{"compound": "FePd3", "space_group": "P4/mmm", "expt.": "FePd3 (phase not stated): saturation moment per atom 1.09 μB (atomically ordered, extrapolated to 0 K and infinite field, magnetic induction)", "method": "r2SCAN-L", "magnetization M [μB per atom]": 0.00}
{"compound": "FeNiB2", "space_group": "Pmmn", "method": "r2SCAN", "magnetization M [μB per atom]": 0.00}
{"compound": "LiLaNp2O8", "space_group": "Cmmm", "method": "r2SCAN", "magnetization M [μB per atom]": 0.00}
{"compound": "Sc4Mg3Ga", "space_group": "P4/mmm", "method": "r2SCAN", "magnetization M [μB per atom]": 0.10}
{"compound": "RbKCrO3", "space_group": "P-1", "method": "r2SCAN+U", "magnetization M [μB per atom]": 0.33}
{"compound": "Fe7Co5MnNi", "space_group": "P4mm", "method": "N12", "magnetization M [μB per atom]": 2.00}
{"compound": "ZnAmCl4", "space_group": "I41/a", "method": "r2SCAN+rVV10", "magnetization M [μB per atom]": 0.00}
{"compound": "Sr2FeO2F2", "space_group": "I4/mmm", "system": "[110] axis strained by -3.6%, remaining dimensions unchanged", "method": "TM", "magnetization M [μB per atom]": 0.47}
{"compound": "Y2Fe2Co15", "space_group": "R-3m", "method": "r2SCAN", "magnetization M [μB per atom]": 1.60}
{"compound": "CrTa16Mo7O48", "space_group": "P1", "method": "r2SCAN+U", "remark": "the magnetic order is undecided", "magnetization M [μB per atom]": 0.00}
{"compound": "AgZn4S4Cl", "space_group": "P213", "method": "r2SCAN+rVV10", "magnetization M [μB per atom]": 0.00}
{"compound": "Cs2Zr(BO3)2", "space_group": "R-3m", "method": "r2SCAN+rVV10", "magnetization M [μB per atom]": 0.00}